* Ca3P2 (space group C2/m): r2SCAN+rVV10 conduction-band density-of-states effective mass 3.6 m₀, conduction-band effective DOS at room temperature 1.7e+20 cm^-3, energy of the next conduction band above the lowest one 0.02 eV, hole mass 1.5 m₀, mh* (DOS) 3.8 m₀, effective density of states for holes at room temperature 1.8e+20 cm^-3
* C7H5FN2S (space group P21/c): r2SCAN+rVV10 conduction-band density-of-states effective mass 15 m₀, conduction-band effective DOS at room temperature 1.5e+21 cm^-3, energy of the next conduction band above the lowest one 0.00 eV, hole mass 4.6 m₀, mh* (DOS) 4.9 m₀, effective density of states for holes at room temperature 2.8e+20 cm^-3
* CmAsO3 (space group P21/m): DFT-r2SCAN conduction-band density-of-states effective mass 1.9 m₀, conduction-band effective DOS at room temperature 6.8e+19 cm^-3, energy distance to the next-lowest conduction band with the same spin orientation 0.43 eV, hole mass 1.8 m₀, mh* (DOS) 3.7 m₀, effective density of states for holes at room temperature 1.8e+20 cm^-3
* LaHfF7 (space group P21): DFT-r2SCAN conduction-band density-of-states effective mass 29 m₀, conduction-band effective DOS at room temperature 4e+21 cm^-3, energy of the next conduction band above the lowest one 0.00 eV, hole mass 23 m₀, mh* (DOS) 17 m₀, effective density of states for holes at room temperature 1.7e+21 cm^-3